Computed values

cubic UGe3 (space group #221)
functional: MACE-MPA-0 (machine-learned potential)
volume of the conventional unit cell: 76.13 Å³
number of formula units Z: 1

hexagonal AuCN (space group #183)
functional: r2SCAN+rVV10
volume of the conventional unit cell (Z = 1): 48.57 Å³
volume per atom: 16.19 Å³

tetragonal PbZn6In8Se20 (space group #82)
functional: r2SCAN
volume of the conventional unit cell: 1908 Å³
number of atoms in the cell: 70

HfCo5 (space group P6/mmm)
functional: r2SCAN
volume of the conventional unit cell: 76.26 Å³
number of formula units Z: 1
volume per atom: 12.71 Å³

orthorhombic Fe2Ta11Se8 (space group #58)
functional: r2SCAN
volume of the conventional unit cell: 817.3 Å³
number of formula units Z: 2

monoclinic AgRhTe4 (space group #10)
functional: r2SCAN+rVV10
volume of the conventional unit cell: 157.1 Å³
number of formula units Z: 1

monoclinic MgCdSe2 (space group #12)
functional: PBEsol
volume of the conventional unit cell: 342.2 Å³
number of formula units Z: 4
volume per atom: 21.39 Å³

orthorhombic La4GaSnO (space group #63)
functional: r2SCAN
volume of the conventional unit cell: 812.8 Å³
number of atoms in the cell: 28

rock-salt ScAs (space group Fm-3m)
functional: LDA
volume of the conventional unit cell: 153.8 Å³
number of atoms in the cell: 8

hexagonal Pd5Sn3 (space group #193)
functional: r2SCAN
volume of the conventional unit cell: 289.1 Å³
number of atoms in the cell: 16

hexagonal Zr6IrAl2 (space group #189)
functional: r2SCAN
volume of the conventional unit cell: 187.8 Å³
number of formula units Z: 1

cubic ordered Sr0.75Ba0.25S (space group #221)
functional: mBEEF
volume of the conventional unit cell (8 atoms): 236.4 Å³

rhombohedral Ca4N2ClI (space group #166)
functional: HSE06
volume of the conventional unit cell (hexagonal axes): 501.7 Å³
number of atoms in the cell: 24

orthorhombic Eu2OIF (space group #67)
functional: r2SCAN+rVV10
volume of the conventional unit cell: 451.6 Å³
number of atoms in the cell: 20
volume per atom: 22.58 Å³

monoclinic Li4TlBiO6 (space group #13)
functional: r2SCAN
volume of the conventional unit cell (Z = 2): 258.5 Å³
volume per atom: 10.77 Å³

orthorhombic NbVTi2Si4 (space group #47)
functional: PBEsol
volume of the conventional unit cell (8 atoms): 112.7 Å³
volume per atom: 14.09 Å³

ZrNiSn half-Heusler
functional: RPBE
volume of the conventional unit cell: 237.8 Å³
number of formula units Z: 4

hcp Cu (space group P63/mmc)
functional: optB88-vdW
volume of the conventional unit cell: 23.90 Å³
number of atoms in the cell: 2

BaPdO3 (space group P63/mmc)
functional: N12
volume of the conventional unit cell: 145.9 Å³
number of formula units Z: 2

MgZn5CdTe7 (space group Cm)
functional: HSE06
volume of the conventional unit cell: 854.2 Å³
number of atoms in the cell: 28

Ba2BiTaO6 (space group C2/m)
functional: PBEsol
volume of the conventional unit cell (Z = 2): 310.3 Å³
volume per atom: 15.52 Å³

RbK5AsBi (space group P-6m2)
functional: SCAN+rVV10
volume of the conventional unit cell: 333.8 Å³
number of formula units Z: 1

Pb3Be2S5 (space group C2/m)
functional: HSE06
volume of the conventional unit cell: 451.2 Å³
number of formula units Z: 2
volume per atom: 22.56 Å³

orthorhombic Lu2NiO4 (space group #66)
functional: r2SCAN+U
volume of the conventional unit cell: 365.7 Å³
number of formula units Z: 4
volume per atom: 13.06 Å³